DFT results

- Ba2 P1 Sb1 Sn1 (space group No. 11): HSE06 + spin-orbit coupling S_undoped(300 K) -230 μV/K, S_undoped(600 K) -143 μV/K, S_undoped(900 K) -120 μV/K
- Cd1 Ga1 N1 O1 (space group No. 29): HSE06 + spin-orbit coupling undoped a-axis Seebeck coefficient at 900 K -642 μV/K, thermopower S (undoped, b direction, 900 K) -904 μV/K, thermoelectric power of the undoped crystal parallel to the c axis at 900 K -542 μV/K
- Ge1 In4 Sb2 Te1 (space group No. 121): r²SCAN + spin-orbit coupling (remark: The undoped crystal's own electrons and holes change the coefficient by 10 μV/K or more up to 10¹⁹ per cm³ at 300 K, up to 10¹⁹ at 600 K and up to 10¹⁹ at 900 K, and the second set's often at heavier doping and lower temperature too. Those values, of which some even have their sign reversed, hang on the gap, and on giving electrons and holes the same relaxation time. r2SCAN usually makes a gap too narrow. HSE06 gives these bands a gap of 0.22 eV) undoped a-axis Seebeck coefficient at 300 K -80 μV/K, undoped a-axis Seebeck coefficient at 600 K -70 μV/K, undoped a-axis Seebeck coefficient at 900 K -73 μV/K, thermoelectric power of the undoped crystal parallel to the c axis at 300 K -68 μV/K, thermoelectric power of the undoped crystal parallel to the c axis at 600 K -67 μV/K, thermoelectric power of the undoped crystal parallel to the c axis at 900 K -67 μV/K
- CaAl2Si2-type BaMg2As2 (space group P-3m1): r²SCAN + spin-orbit coupling S_undoped(900 K) -248 μV/K